DFT results

Sr₃GaRhO₆ (No. 167)
functional: DFT (r2SCAN)
largest ω_LO among the polar modes: 640 cm-1

CaSnO3 (Pnma)
functional: DFT (r2SCAN)
largest ω_LO among the polar modes: 726 cm-1

Bi2MgF12 (P-1)
functional: r2SCAN and r2SCAN+rVV10
largest ω_LO among the polar modes: 624 cm-1

RbUO₂(NO₃)₃ (No. 167)
functional: DFT (r2SCAN)
largest ω_LO among the polar modes: 1581 cm-1

Rb₃P₆N₁₁ (No. 213)
functional: DFT (r2SCAN)
largest ω_LO among the polar modes: 1257 cm-1

ordered Ba₀.₇₅Sr₀.₂₅Te (No. 65)
functional: r2SCAN and r2SCAN+rVV10
largest ω_LO among the polar modes: 148 cm-1

ErPS (No. 62)
functional: DFT (r2SCAN)
largest ω_LO among the polar modes: 396 cm-1

ZnPtF₆ (No. 148)
functional: DFT (r2SCAN)
largest ω_LO among the polar modes: 640 cm-1